DFT results

According to r2SCAN meta-GGA, Cu2 In2 Pd1 Pt1 Zr2 (#115) has a reflectance at a wavelength of 450 nm of 42 %, a reflectance at a wavelength of 550 nm of 42 %, a reflectance at a wavelength of 633 nm of 47 % and a reflectance at a wavelength of 650 nm of 50 %.